We ran HSE06 hybrid DFT on a V_Y center in yttrium silver gallium sulfide YAg2GaS4 (P1) (1a (0.86, 0.08, 0.44)) (remark: further charges may be stable) and found that its trap level Et − Ev (-/3-) is 0.93 eV and its trap depth Ec − Et (-/3-) is 0.83 eV.